Simulation summary

Pa3Sb4 (I-43d), face: (1 0 0)
functional: r2SCAN+rVV10, with faces that PET-OMat relaxed and DFT didn't
formation energy of a 5 nm nanoparticle (slabs relaxed with an MLIP only): -0.461 eV atom⁻¹